1. Ba5Bi3O in I4/mcm, tetragonal: r²SCAN+rVV10 rms atomic displacement of barium per Cartesian direction at 0 K 0.044 Å, rms atomic displacement of bismuth per Cartesian direction at 0 K 0.038 Å, rms atomic displacement of oxygen per Cartesian direction at 0 K 0.065 Å
2. BaAs2 in Pc, monoclinic: r²SCAN+rVV10 ⟨q_Bader⟩(Ba) 1.35 e, ⟨q_Bader⟩(As) -0.67 e